Calculated properties

## 14H-silicon carbide (P3m1)
EDIP (force field) results
unit cell volume: 290.6 Å³
number of atoms in the cell: 28

## W5Ti3 (C2)
PBEsol results
cell volume: 249.8 Å³
number of atoms in the cell: 16
volume per atom: 15.61 Å³

## ZrSiS (zirconium silicon sulfide) (P4/nmm)
r2SCAN results
unit cell volume (Z = 2): 102.6 Å³
volume per atom: 17.09 Å³

## MgBi2 (C2/m)
r2SCAN results
unit-cell volume: 349.7 Å³
number of formula units Z: 4

## SnGe4SiN8 (R3m)
r2SCAN results
unit-cell volume (hexagonal axes): 426.7 Å³
number of formula units Z: 3
volume per atom: 10.16 Å³

## Sb4S5Cl2 (Pnma)
r²SCAN+rVV10 results
unit cell volume (Z = 4): 1139 Å³
volume per atom: 25.88 Å³

## Cu4PtTi (F-43m)
PBEsol results
conventional cell volume: 299.7 Å³
number of atoms in the cell: 24

## ZnF2 (Fm-3m)
SevenNet-0 (machine-learned potential) results
unit cell volume: 129.2 Å³
number of atoms in the cell: 12
volume per atom: 10.77 Å³

## SnCo2Zr2 (Cmmm)
PET-OMat-S (machine-learned potential) results
unit-cell volume: 176.4 Å³
number of atoms in the cell: 10

## CdRbCsSiSe4 (Pca2_1)
r²SCAN+rVV10 results
volume of the unit cell: 2009 Å³
number of formula units Z: 8
volume per atom: 31.39 Å³

## InScY2N4 (I-4m2)
PBE results
unit cell volume: 219.3 Å³
number of formula units Z: 2

## NbFeSb (F-43m)
r²SCAN, at 300 K with vibrations results
volume of the conventional unit cell: 209.5 Å³
number of formula units Z: 4

## Al3NiAu2Zr2Hf (Amm2)
HSEsol results
unit cell volume (Z = 2): 308.6 Å³
volume per atom: 17.14 Å³

## ZrTe2 (zirconium ditelluride) (P-3c1)
r²SCAN+rVV10 results
volume of the conventional unit cell: 1378 Å³
number of formula units Z: 14

## Al3NiTi2 (Cmmm)
PBEsol results
volume of the conventional unit cell: 173.5 Å³
number of formula units Z: 2
volume per atom: 14.46 Å³

## ZrTiO3 (R-3m)
r²SCAN+U results
volume of the unit cell (hexagonal axes, Z = 6): 343.5 Å³

## CuPt-ordered InP0.5As0.5
PET-MAD-S 1.6+D3(BJ) (machine-learned potential) results
unit cell volume (hexagonal axes): 319.7 Å³
number of atoms in the cell: 12
volume per atom: 26.64 Å³

## TaHfAlO6 (P4_2nm)
MACE-MPA-0+D3(BJ) (machine-learned potential) results
unit cell volume (Z = 2): 199.9 Å³

## UPa3 (I4/mmm)
PBE results
conventional cell volume (Z = 2): 189.4 Å³

## NaBF4 (sodium fluoroborate) (I-4)
r2SCAN results
volume of the conventional unit cell (12 atoms): 262.1 Å³

## Cu2Si2PBi3 (C2)
PBEsol results
unit-cell volume: 394.7 Å³
number of atoms in the cell: 16
volume per atom: 24.67 Å³

## Zr6GeSb2 (P-62m)
r2SCAN results
unit-cell volume (Z = 1): 197.2 Å³

## Ca23GaZr4O32 (Cm)
r²SCAN0 results
unit-cell volume: 1726 Å³
number of atoms in the cell: 120
volume per atom: 14.38 Å³

## Ni2RhSc3Si2Ge (Pm)
r2SCAN results
volume of the conventional unit cell: 137.4 Å³
number of atoms in the cell: 9
volume per atom: 15.27 Å³